Calculated properties

CaScSe2 (space group P4/mmm); SG4; volume of the unit cell 88.10 Å³; number of atoms in the cell 4
Sn₂Ge₅Si (space group C2, monoclinic); PBEsol; volume of the unit cell (16 atoms) 401.7 Å³; volume per atom 25.11 Å³